Simulation summary

formula & space group & functional & result \\
\hline
monoclinic palladium diarsenide (PdAs$_{2}$) & C2/c & PET-OMAD-S (machine-learned potential) & lowest Γ-point phonon frequency excluding acoustic modes (imaginary reported as negative) 70.45 cm^-1; mean linear thermal expansivity at 300 K 5.550 ppm/K; overall Grueneisen parameter (T = 300 K) 0.486; constant-pressure heat capacity (Cp) at 300 K 70.08 J/(mol K); third-law entropy at 298.15 K 100.62 J/(mol K) \\
tetragonal KRh$_{2}$SbP & I4mm & r²SCAN & energy above hull (E$_{hull}$) 8 meV/atom; cohesive energy E$_{c}$ 4.26 eV per atom; N(E$_{F}$) 0.27 per eV per atom; γ$_{bare}$ 3.25 mJ/(mol K²); crystallographic density D$_{x}$ 5.82 g/cm3; ΔH$_{f}$ (incl. SOC) -0.729 eV per atom \\
tetragonal Y$_{2}$ScRh$_{4}$Ge$_{3}$ & P$\bar{4}$m2 & r²SCAN & energy above hull (E$_{hull}$) 49 meV/atom; cohesive energy E$_{c}$ 5.54 eV per atom; N(E$_{F}$) 0.50 per eV per atom; γ$_{bare}$ 11.8 mJ/(mol K²); crystallographic density D$_{x}$ 7.83 g/cm3 \\
MgNi2Zn & P4/mmm & r²SCAN & energy above hull (E$_{hull}$) 44 meV/atom; cohesive energy E$_{c}$ 3.30 eV per atom; N(E$_{F}$) 0.27 per eV per atom; γ$_{bare}$ 2.56 mJ/(mol K²); crystallographic density D$_{x}$ 6.93 g/cm3 \\
hexagonal PtPd & P$\bar{6}$m2 & r²SCAN & lowest Γ-point phonon frequency excluding acoustic modes (imaginary reported as negative) 39.20 cm^-1; mean linear thermal expansivity at 300 K 10.92 ppm/K; linear thermal expansion coefficient perpendicular to the c axis at 300 K 11.07 ppm/K; α$_{c}$ at 300 K 10.64 ppm/K; overall Grueneisen parameter (T = 300 K) 2.660; constant-pressure heat capacity (Cp) at 300 K 52.06 J/(mol K) \\
tetragonal La$_{2}$NbIr$_{4}$Si$_{3}$ & P$\bar{4}$m2 & r²SCAN & energy above hull (E$_{hull}$) 20 meV/atom; cohesive energy E$_{c}$ 6.70 eV per atom; N(E$_{F}$) 0.67 per eV per atom; γ$_{bare}$ 15.8 mJ/(mol K²); crystallographic density D$_{x}$ 11.13 g/cm3; ΔH$_{f}$ (incl. SOC) -1.016 eV per atom \\
ThAsS & P4/nmm & r²SCAN & energy above hull (E$_{hull}$) 29 meV/atom; cohesive energy E$_{c}$ 5.68 eV per atom; N(E$_{F}$) 0.34 per eV per atom; γ$_{bare}$ 2.40 mJ/(mol K²); crystallographic density D$_{x}$ 8.31 g/cm3; ΔH$_{f}$ (incl. SOC) -1.754 eV per atom \\
hexagonal BaNiZn & P$\bar{6}$m2 & PBEsol+DMFT & Sommerfeld coefficient γ 3.855 mJ/(mol K²) \\
cubic Ti$_{6}$PdIn & Pm$\bar{3}$ & r²SCAN & lowest Γ-point phonon frequency excluding acoustic modes (imaginary reported as negative) 120.6 cm^-1; mean linear thermal expansivity at 300 K 9.939 ppm/K; overall Grueneisen parameter (T = 300 K) 1.625; constant-pressure heat capacity (Cp) at 300 K 195.92 J/(mol K); third-law entropy at 298.15 K 253.92 J/(mol K) \\
Y2FeAlO6 & P21/c & r2SCAN+U & vib. entropy (50 K) 6 J/(mol K); vib. entropy (100 K) 33 J/(mol K); vib. entropy (200 K) 105 J/(mol K); vib. entropy (298 K) 172 J/(mol K); vib. entropy (600 K) 321 J/(mol K); vib. entropy (1000 K) 442 J/(mol K) \\
Ba2MgZn3Ga4 & P-4m2 & r²SCAN & energy above hull (E$_{hull}$) 51 meV/atom; cohesive energy E$_{c}$ 2.52 eV per atom; N(E$_{F}$) 0.43 per eV per atom; γ$_{bare}$ 10.1 mJ/(mol K²); crystallographic density D$_{x}$ 5.63 g/cm3 \\
trigonal CaMnSbO$_{6}$ & P$\bar{3}$1c & r2SCAN+U & energy above hull (E$_{hull}$) 130 meV/atom; N(E$_{F}$) 0.58 per eV per atom; γ$_{bare}$ 12.24 mJ/(mol K²); crystallographic density D$_{x}$ 4.62 g/cm3; ΔH$_{f}$ (incl. SOC) -1.981 eV per atom \\